Computed values

[r²SCAN shifted to the HSE06 gap with spin–orbit coupling] CsRbPb2As2 (space group P3m1): refractive index n (λ → ∞) = 3.39, high-frequency dielectric constant = 11.5, 589 nm refractive index = 3.50, optical anisotropy Δn in the long-wavelength limit = 0.622, Δn(589 nm) = 0.925, direct absorption edge (α = 1 μm⁻¹) = 0.54 eV
[r²SCAN shifted to the HSE06 gap] AcRhH₆ (space group R3̄m): refractive index n (λ → ∞) = 2.39, high-frequency dielectric constant = 5.72, 589 nm refractive index = 2.52, optical anisotropy Δn in the long-wavelength limit = 0.005, Δn(589 nm) = 0.006, ν_d = 13
[r²SCAN shifted to the HSE06 gap] MgSeO₃ (space group Pnma): refractive index n (λ → ∞) = 1.75, high-frequency dielectric constant = 3.05, 589 nm refractive index = 1.77, optical anisotropy Δn in the long-wavelength limit = 0.185, Δn(589 nm) = 0.198, ν_d = 43
[r²SCAN shifted to the HSE06 gap] Ta2Pd3Se8 (space group Pbam): refractive index n (λ → ∞) = 3.54, high-frequency dielectric constant = 12.5, 589 nm refractive index = 3.97, optical anisotropy Δn in the long-wavelength limit = 0.170, Δn(589 nm) = 0.851, direct absorption edge (α = 1 μm⁻¹) = 1.31 eV
[r²SCAN+rVV10 shifted to the HSE06 gap] LiAg5Br2Cl4 (space group Amm2): refractive index n (λ → ∞) = 1.99, high-frequency dielectric constant = 3.97, 589 nm refractive index = 2.06, optical anisotropy Δn in the long-wavelength limit = 0.053, Δn(589 nm) = 0.055, direct absorption edge (α = 1 μm⁻¹) = 3.03 eV
[r²SCAN+rVV10 shifted to the HSE06 gap] Rb₂AgBrCl₆ (space group I4/mmm): refractive index n (λ → ∞) = 3.78, high-frequency dielectric constant = 14.3, optical anisotropy Δn in the long-wavelength limit = 2.488, Δn(589 nm) = 0.235, direct absorption edge (α = 1 μm⁻¹) = 0.77 eV, theoretical offset of the absorption onset above the band gap = 0.04 eV
[r²SCAN shifted to the HSE06 gap] CaSnO₃ (space group C2/c): refractive index n (λ → ∞) = 1.91, high-frequency dielectric constant = 3.66, 589 nm refractive index = 1.95, optical anisotropy Δn in the long-wavelength limit = 0.026, Δn(589 nm) = 0.027, ν_d = 35
[r²SCAN+rVV10 shifted to the HSE06 gap] Sr₅Bi₂Te₂S₆ (space group P3̄m1): refractive index n (λ → ∞) = 2.80, high-frequency dielectric constant = 7.84, 589 nm refractive index = 3.37, optical anisotropy Δn in the long-wavelength limit = 0.123, Δn(589 nm) = 0.386, direct absorption edge (α = 1 μm⁻¹) = 1.97 eV
[r²SCAN shifted to the HSE06 gap] LiSr2B5O10 (space group P21/m): refractive index n (λ → ∞) = 1.63, high-frequency dielectric constant = 2.66, 589 nm refractive index = 1.64, optical anisotropy Δn in the long-wavelength limit = 0.037, Δn(589 nm) = 0.038, ν_d = 78
[r²SCAN+rVV10 shifted to the HSE06 gap] Rb₃La₂CeS₆ (space group C2/m): refractive index n (λ → ∞) = 1.98, high-frequency dielectric constant = 3.91, 589 nm refractive index = 2.03, optical anisotropy Δn in the long-wavelength limit = 0.086, Δn(589 nm) = 0.098, ν_d = 26
[r²SCAN shifted to the HSE06 gap] MgSn(CO₃)₂ (space group R3̄): refractive index n (λ → ∞) = 1.88, high-frequency dielectric constant = 3.55, 589 nm refractive index = 1.93, optical anisotropy Δn in the long-wavelength limit = 0.208, Δn(589 nm) = 0.229, ν_d = 26
[r²SCAN+rVV10 shifted to the HSE06 gap] Rb₂Li₂GeS₄ (space group C2/c): refractive index n (λ → ∞) = 1.96, high-frequency dielectric constant = 3.84, 589 nm refractive index = 2.02, optical anisotropy Δn in the long-wavelength limit = 0.029, Δn(589 nm) = 0.032, ν_d = 22
[r²SCAN+rVV10 shifted to the HSE06 gap] Mn₂SeBr₂ (space group R3̄m): refractive index n (λ → ∞) = 2.23, high-frequency dielectric constant = 4.96, 589 nm refractive index = 2.32, optical anisotropy Δn in the long-wavelength limit = 0.069, Δn(589 nm) = 0.092, ν_d = 18; vs measured: Mn2SeBr2 (phase not stated): refractive index = 1.64 (mean index, yellow-grey form)
[r²SCAN shifted to the HSE06 gap] KNa₂GaO₃ (space group Pnma): refractive index n (λ → ∞) = 1.65, high-frequency dielectric constant = 2.73, 589 nm refractive index = 1.68, optical anisotropy Δn in the long-wavelength limit = 0.024, Δn(589 nm) = 0.026, ν_d = 32
[r²SCAN+rVV10 shifted to the HSE06 gap] Hg₂IrBr₈ (space group C2/m): refractive index n (λ → ∞) = 2.94, high-frequency dielectric constant = 8.66, 589 nm refractive index = 2.00, optical anisotropy Δn in the long-wavelength limit = 1.247, Δn(589 nm) = 0.846, direct absorption edge (α = 1 μm⁻¹) = 0.93 eV
[r²SCAN shifted to the HSE06 gap] AgAl₂O(BO₃)₂ (space group C2): refractive index n (λ → ∞) = 1.84, high-frequency dielectric constant = 3.39, 589 nm refractive index = 2.59, optical anisotropy Δn in the long-wavelength limit = 0.144, Δn(589 nm) = 2.078, direct absorption edge (α = 1 μm⁻¹) = 1.84 eV
[r²SCAN+rVV10 shifted to the HSE06 gap] K₈Sb₂Po (space group Immm): refractive index n (λ → ∞) = 2.41, high-frequency dielectric constant = 5.83, 589 nm refractive index = 2.88, optical anisotropy Δn in the long-wavelength limit = 0.042, Δn(589 nm) = 0.281, direct absorption edge (α = 1 μm⁻¹) = 1.22 eV
[r²SCAN shifted to the HSE06 gap] Hf2MoO4(PO4)2 (space group Pbcn): refractive index n (λ → ∞) = 1.75, high-frequency dielectric constant = 3.08, 589 nm refractive index = 1.78, optical anisotropy Δn in the long-wavelength limit = 0.016, Δn(589 nm) = 0.020, ν_d = 35
[r²SCAN shifted to the HSE06 gap with spin–orbit coupling] K₇SrBi₂B₁₅O₃₀ (space group R32): refractive index n (λ → ∞) = 1.60, high-frequency dielectric constant = 2.57, 589 nm refractive index = 1.63, optical anisotropy Δn in the long-wavelength limit = 0.004, Δn(589 nm) = 0.004, ν_d = 38
[r²SCAN+rVV10 shifted to the HSE06 gap] alpha-K₂Hg₃Ge₂S₈: refractive index n (λ → ∞) = 2.30, high-frequency dielectric constant = 5.29, 589 nm refractive index = 2.42, optical anisotropy Δn in the long-wavelength limit = 0.241, Δn(589 nm) = 0.270, direct absorption edge (α = 1 μm⁻¹) = 3.25 eV
[r²SCAN shifted to the HSE06 gap] K(HF)(H₂PO₄) (space group P2₁/c): refractive index n (λ → ∞) = 1.48, high-frequency dielectric constant = 2.19, 589 nm refractive index = 1.49, optical anisotropy Δn in the long-wavelength limit = 0.050, Δn(589 nm) = 0.051, ν_d = 94
[r²SCAN+rVV10 shifted to the HSE06 gap] RbSrVSe₄ (space group P2₁/m): refractive index n (λ → ∞) = 2.48, high-frequency dielectric constant = 6.13, 589 nm refractive index = 3.09, optical anisotropy Δn in the long-wavelength limit = 0.136, Δn(589 nm) = 0.577, direct absorption edge (α = 1 μm⁻¹) = 2.14 eV
[r²SCAN+rVV10 shifted to the HSE06 gap] Ag₃SbSe₄ (space group Pmn2₁): refractive index n (λ → ∞) = 3.08, high-frequency dielectric constant = 9.46, 589 nm refractive index = 3.63, optical anisotropy Δn in the long-wavelength limit = 0.081, Δn(589 nm) = 0.984, direct absorption edge (α = 1 μm⁻¹) = 0.93 eV
[r²SCAN+rVV10 shifted to the HSE06 gap] Bi₂S₆O₂₁ (space group P1̄): refractive index n (λ → ∞) = 1.75, high-frequency dielectric constant = 3.08, 589 nm refractive index = 1.78, optical anisotropy Δn in the long-wavelength limit = 0.026, Δn(589 nm) = 0.028, ν_d = 48
[r²SCAN shifted to the HSE06 gap] Sr₂ZnGe₂OS₆ (space group P4̄2₁m): refractive index n (λ → ∞) = 2.13, high-frequency dielectric constant = 4.52, 589 nm refractive index = 2.20, optical anisotropy Δn in the long-wavelength limit = 0.106, Δn(589 nm) = 0.119, ν_d = 22
[r²SCAN+rVV10 shifted to the HSE06 gap] C10H10Cl2N2O (space group P-1): refractive index n (λ → ∞) = 1.75, high-frequency dielectric constant = 3.05, 589 nm refractive index = 1.79, optical anisotropy Δn in the long-wavelength limit = 0.115, Δn(589 nm) = 0.128, ν_d = 26
[r²SCAN+rVV10 shifted to the HSE06 gap] Cs₂Mg₃Br₈ (space group C2/m): refractive index n (λ → ∞) = 1.71, high-frequency dielectric constant = 2.94, 589 nm refractive index = 1.74, optical anisotropy Δn in the long-wavelength limit = 0.016, Δn(589 nm) = 0.018, ν_d = 37
[r²SCAN shifted to the HSE06 gap] Y₂GeMoO₈ (space group I4̄): refractive index n (λ → ∞) = 2.08, high-frequency dielectric constant = 4.33, 589 nm refractive index = 2.14, optical anisotropy Δn in the long-wavelength limit = 0.098, Δn(589 nm) = 0.114, ν_d = 27